Calculated properties

tetragonal WN (space group I41md) was studied in HSE06, where its unit-cell volume (8 atoms) equals 80.19 Å³ and its volume per atom equals 10.02 Å³.
Within r2SCAN, cubic LiNiGa2 (space group Fm-3m) is found to have a unit cell volume (Z = 4) of 199.2 Å³ and a volume per atom of 12.45 Å³.